First-principles data

formula & space group & functional & result \\
\hline
ZrTe (zirconium monotelluride) & P$\bar{6}$m2, No. 187 & DFT (r2SCAN) & cell volume V 48.53 Å³; number of formula units Z 1 \\
wurtzite aluminum nitride & - & DFT (LDA) & volume of the conventional unit cell (4 atoms) 41.03 Å³; volume per atom 10.26 Å³ \\
InGe$_{2}$I$_{4}$Cl & Fmm2, No. 42 & r²SCAN+rVV10 & conventional cell volume (Z = 8) 2204 Å³ \\
PdLa$_{3}$Ba & Pm$\bar{3}$m, No. 221 & DFT (PBEsol) & unit-cell volume 194.8 Å³; number of atoms in the cell 5; volume per atom 38.97 Å³ \\
Sn$_{4}$Ni$_{5}$Zr$_{4}$ & P$\bar{4}$3m, No. 215 & DFT (r2SCAN) & conventional cell volume (Z = 1) 233.6 Å³; volume per atom 17.97 Å³ \\
LiSePS & Pm, No. 6 & hybrid DFT (HSE06) & unit cell volume 77.67 Å³; number of atoms in the cell 4; volume per atom 19.42 Å³ \\
Nb5TeSeS2 & Cm, No. 8 & PET-OMat-S (machine-learned potential) & conventional cell volume (Z = 2) 339.3 Å³ \\
Y4N2S2Se & C2/m & DFT (PBEsol) & volume of the conventional unit cell 381.0 Å³; number of formula units Z 2 \\
Cr$_{2}$FeS$_{2}$Se$_{2}$ & C2/m, No. 12 & DFT (PBE) & unit cell volume (Z = 2) 243.6 Å³ \\
AlIn$_{5}$N$_{6}$ & Cm, No. 8 & GFN1-xTB (tight binding) & volume of the conventional unit cell 395.4 Å³; number of atoms in the cell 24 \\
FeSc$_{2}$Si$_{2}$ & C2/m, No. 12 & DFT (r2SCAN) & unit cell volume (20 atoms) 328.2 Å³ \\
ordered Al$_{0.25}$In$_{0.75}$ & Pm$\bar{3}$m, No. 221 & MACE-MPA-0 (machine-learned potential) & conventional cell volume 98.39 Å³; number of atoms in the cell 4 \\
NbTi$_{4}$N$_{5}$ & Fmmm, No. 69 & DFT (PBEsol) & conventional cell volume 383.3 Å³; number of atoms in the cell 40; volume per atom 9.583 Å³ \\
Hf5Si3C & P63/mcm & DFT (r2SCAN) & conventional cell volume (18 atoms) 296.5 Å³ \\
CoGdGe$_{3}$ & Pmn2$_{1}$, No. 31 & DFT (r2SCAN) & unit cell volume (10 atoms) 181.0 Å³ \\
WOBr$_{4}$ (tungsten oxytetrabromide) & I4, No. 79 & r²SCAN+rVV10 & cell volume V (12 atoms) 314.5 Å³; volume per atom 26.21 Å³ \\
Y2CO & R-3m & DFT (PBE) & volume of the conventional unit cell (hexagonal axes) 184.7 Å³; number of formula units Z 3 \\
Cd$_{4}$SeS$_{3}$ & P$\bar{4}$3m, No. 215 & DFT (PBEsol) & volume of the unit cell 205.0 Å³; number of formula units Z 1 \\
GaZn$_{2}$Ba$_{3}$ & C2/c, No. 15 & DFT (r2SCAN) & unit cell volume (24 atoms) 827.3 Å³ \\
Mn$_{2}$KO$_{3}$ & Immm, No. 71 & r²SCAN+U & cell volume 156.6 Å³; number of atoms in the cell 12 \\
Zn$_{4}$Sb$_{2}$IBr & I$\bar{4}$, No. 82 & DFT (LDA) & unit cell volume 444.3 Å³; number of formula units Z 2 \\
CoMnAs & P6$_{3}$/mmc, No. 194 & DFT (r2SCAN) & volume of the unit cell 80.04 Å³; number of formula units Z 2 \\
GaIn$_{2}$PSb$_{2}$ & P3m1, No. 156 & optB86b-vdW & unit cell volume (Z = 1) 181.0 Å³ \\
Pt2B & Fm-3m & DFT (r2SCAN) & unit cell volume 155.0 Å³; number of atoms in the cell 12 \\
CuGdSb$_{2}$ & P4/nmm, No. 129 & CHGNet 0.3.0 (machine-learned potential) & unit cell volume (Z = 2) 186.6 Å³ \\
In$_{3}$Al$_{4}$AsBi$_{6}$ & R3m, No. 160 & DFT (r2SCAN) & unit cell volume (hexagonal axes) 1403 Å³; number of atoms in the cell 42 \\
Cu$_{2}$Zn$_{4}$Ni & I4/mmm, No. 139 & hybrid DFT (HSE06) & unit cell volume (14 atoms) 195.5 Å³ \\
Y2Mn2O3S3 & P-4m2 & DFT (PBEsol) & conventional cell volume (Z = 1) 156.3 Å³ \\
Ba4Zr3O10 & I4/mmm & DFT (r2SCAN) & unit cell volume 535.2 Å³; number of formula units Z 2; volume per atom 15.74 Å³ \\
Cu2SbTe & P-6m2 & MACE-MPA-0 (machine-learned potential) & unit cell volume 82.26 Å³; number of atoms in the cell 4 \\
MoNbN$_{2}$ & P$\bar{6}$m2, No. 187 & DFT (PBE) & cell volume V (Z = 1) 42.15 Å³ \\
AuInO & Cmme, No. 67 & MACE-MPA-0 (machine-learned potential) & cell volume 258.8 Å³; number of formula units Z 4 \\